* monoclinic Ag3 F6 I2 Mn1 in No. 12: r2SCAN+U atomic volume 19 Å3/atom